Computed values

| Compound | Space group | Theory | Remark | Result |
|---|---|---|---|---|
| tetragonal ordered Cd<sub>0.5</sub>Hg<sub>0.5</sub>O | I-42d | DFT (PBEsol) | - | cell volume 271.0 Å³; number of atoms in the cell 16 |
| orthorhombic Cd<sub>2</sub>HgS<sub>2</sub>Se | Imm2 | DFT (PBEsol) | - | cell volume 312.2 Å³; number of atoms in the cell 12 |
| hexagonal CdS | P6<sub>3</sub>mc | MACE-MPA-0 (machine-learned potential) | - | unit cell volume (16 atoms) 420.9 Å³ |
| tetragonal CrFe<sub>5</sub>Pd<sub>2</sub> | I4/mmm | DFT (PBEsol) | doubtful | volume of the unit cell 189.1 Å³; number of atoms in the cell 16 |
| rhombohedral LaNiGe<sub>2</sub> | R-3m | hybrid DFT (HSE06) | - | volume of the conventional unit cell (hexagonal axes, Z = 3) 232.7 Å³; volume per atom 19.40 Å³ |
| rhombohedral Zr<sub>5</sub>In<sub>2</sub>C<sub>3</sub> | R-3m | PET-OMAD-S (machine-learned potential) | - | volume of the unit cell (hexagonal axes, 30 atoms) 507.0 Å³ |
| tetragonal K<sub>2</sub>TiCl<sub>6</sub> | I4/m | DFT (r2SCAN) | - | unit cell volume 476.3 Å³; number of atoms in the cell 18 |
| In4SnBi | Pmma | DFT (r2SCAN) | - | volume of the conventional unit cell (12 atoms) 336.5 Å³ |
| rhombohedral Zr<sub>3</sub>TaMo<sub>8</sub> | R3m | DFT (PBEsol) | - | volume of the unit cell (hexagonal axes) 630.3 Å³; number of atoms in the cell 36; volume per atom 17.51 Å³ |
| trigonal Ir<sub>5</sub>Pd | P-3m1 | DFT (PBEsol) | - | cell volume 84.80 Å³; number of formula units Z 1 |
| Ti2Ag3 | I4/mmm | HSEsol | - | volume of the unit cell (Z = 2) 167.4 Å³; volume per atom 16.74 Å³ |
| orthorhombic TiGeO<sub>4</sub> | Cmmm | DFT (r2SCAN) | - | unit cell volume 119.1 Å³; number of formula units Z 2 |